Computed values

At the r²SCAN level, intermetallic Ta$_{11}$Ga$_{4}$ [P2/m] shows a volume of the conventional unit cell of 513.6 Å³, a number of formula units Z of 2 and a volume per atom of 17.12 Å³.